{"formula": "orthorhombic Fe2VO4", "sg": "Imma", "xc": "r2SCAN+U", "unit cell volume [Å³]": 301.0, "number of formula units Z": 4}
{"formula": "tetragonal NdTaSbO", "sg": "P4/nmm", "xc": "DFT (PBEsol)", "conventional cell volume (8 atoms) [Å³]": 155.7}
{"formula": "2H-WSe2", "xc": "revPBE+D3", "unit-cell volume [Å³]": 114.4, "number of atoms in the cell": 6}
{"formula": "monoclinic Ni4Cd3Si3", "sg": "Pm", "xc": "SevenNet-l3i5 (machine-learned potential)", "cell volume (10 atoms) [Å³]": 151.2}
{"formula": "orthorhombic Ti2GeO", "sg": "Cmmm", "xc": "DFT (PBEsol)", "cell volume [Å³]": 112.3, "number of formula units Z": 2}
{"formula": "tetragonal LaPtBi2", "sg": "P4/nmm", "xc": "r2SCAN+rVV10", "unit cell volume [Å³]": 217.2, "number of atoms in the cell": 8}
{"formula": "tetragonal Rh2AgGa3", "sg": "P4/mmm", "xc": "r2SCAN meta-GGA", "unit cell volume [Å³]": 88.02, "number of atoms in the cell": 6}
{"formula": "monoclinic Ag2TiTe3", "sg": "C2/m", "xc": "r2SCAN+rVV10", "conventional cell volume [Å³]": 627.8, "number of formula units Z": 4, "volume per atom [Å³]": 26.16}
{"formula": "body-centered cubic Ta", "xc": "PET-OMAD-S (machine-learned potential)", "unit cell volume (2 atoms) [Å³]": 35.33}
{"formula": "rhombohedral Y4Fe9Si5", "sg": "R3m", "xc": "DFT (PBE)", "volume of the unit cell (hexagonal axes) [Å³]": 794.3, "number of formula units Z": 3}
{"formula": "tetragonal ScPt8", "sg": "I4/mmm", "xc": "r2SCAN meta-GGA", "volume of the conventional unit cell [Å³]": 278.6, "number of formula units Z": 2}
{"formula": "delafossite CuInO2", "sg": "R-3m", "xc": "PET-OMAD-S (machine-learned potential)", "volume of the conventional unit cell (hexagonal axes) [Å³]": 163.8, "number of formula units Z": 3, "volume per atom [Å³]": 13.65}
{"formula": "triclinic In2GaAlSb3As", "sg": "P1", "xc": "MACE-MPA-0 (machine-learned potential)", "unit-cell volume (8 atoms) [Å³]": 248.8, "volume per atom [Å³]": 31.10}
{"formula": "cubic Zn3Sb2", "sg": "Pn-3m", "xc": "DFT (PBEsol)", "volume of the conventional unit cell (Z = 2) [Å³]": 243.7}
{"formula": "SnSi2C3", "sg": "P3m1", "xc": "DFT (PBE)", "unit cell volume (Z = 1) [Å³]": 74.42}
{"formula": "GaAl3BAs5", "sg": "R3m", "xc": "r2SCAN meta-GGA", "volume of the conventional unit cell (hexagonal axes) [Å³]": 633.4, "number of atoms in the cell": 30, "volume per atom [Å³]": 21.11}